formula & symmetry & system & method & remark & result \\
\hline
brannerite-type V2MgO6 & C2/m & temperature: 300 & Boltzmann equation in r2SCAN+U & - & r2SCAN+U BTE lattice thermal conductivity κ_lat at 300 K, averaged over x, y and z 5.42 W m⁻¹ K⁻¹; smallest eigenvalue of the κ_lat tensor (r2SCAN+U, T = 300 K) 3.53 W m⁻¹ K⁻¹; κL,max/κL,min (r2SCAN+U, 300 K) 2.19; mean fractional phonon linewidth ⟨Γ/ω⟩ at T = 300 K from r²SCAN+U 3.3 %; relative contribution of phonon coherences to the lattice thermal conductivity at 300 K (BTE, r2SCAN+U) 9.99 % \\
Cu3MoO6 & Pa-3 & temperature: 300 & Boltzmann equation in r2SCAN+U & without scattering by spins & r2SCAN+U BTE lattice thermal conductivity κ_lat at 300 K, averaged over x, y and z 1.55 W m⁻¹ K⁻¹; lattice thermal conductivity along the least conductive direction at 300 K (BTE, r2SCAN+U) 1.55 W m⁻¹ K⁻¹; r2SCAN+U Boltzmann-transport phonon thermal conductivity anisotropy factor (highest/lowest direction) at T = 300 K 1.00 \\